Simulation summary

DFT-r2SCAN run on Ga5Te6 in C2/m finished: volume of the unit cell = 578.5 Å³, number of atoms in the cell = 22
DFT-PBEsol run on Cs2K2CdP2 in R-3m finished: volume of the unit cell (hexagonal axes, 21 atoms) = 828.1 Å³
SCAN run on Heusler Pd2InMg finished: volume of the unit cell (16 atoms) = 260.5 Å³
DFT-PBEsol run on RuBiO3 in Pm-3m finished: volume of the unit cell = 60.45 Å³, number of formula units Z = 1, volume per atom = 12.09 Å³
DFT-PBEsol run on MnCoPd2Ni8 in P-1 finished: volume of the unit cell (12 atoms) = 136.2 Å³
DFT-r2SCAN run on NiPtAl14 in Cmmm finished: volume of the unit cell (32 atoms) = 483.9 Å³
DFT-r2SCAN run on MgCo4Sn6 in I-42m finished: volume of the unit cell = 404.4 Å³, number of atoms in the cell = 22
BLYP run on Y2SnSe4 in C2/m finished: volume of the unit cell = 448.1 Å³, number of formula units Z = 2, volume per atom = 32.01 Å³
r2SCAN+D3(BJ) run on HfZr2PtSe8 in C2/m finished: volume of the unit cell = 1176 Å³, number of atoms in the cell = 48
DFT-HSE06 run on 2H-AgAlO2 finished: volume of the unit cell = 88.24 Å³, number of atoms in the cell = 8
LC-ωPBE run on NaAlMo2O8 in P-3m1 finished: volume of the unit cell = 168.5 Å³, number of formula units Z = 1, volume per atom = 14.05 Å³
DFT-HSE06 run on tenorite (CuO) finished: volume of the unit cell (8 atoms) = 86.72 Å³
DFT-PBE run on YBi3Te4 in Pm-3m finished: volume of the unit cell (8 atoms) = 270.5 Å³
DFT (LDA) run on TiIn3N4 in Pm finished: volume of the unit cell (Z = 1) = 115.8 Å³, volume per atom = 14.47 Å³
MACE-MPA-0 (machine-learned potential) run on YPtSn in F-43m finished: volume of the unit cell (12 atoms) = 301.5 Å³, volume per atom = 25.12 Å³
DFT-r2SCAN run on Ca2Ir in Fm-3m finished: volume of the unit cell (12 atoms) = 318.6 Å³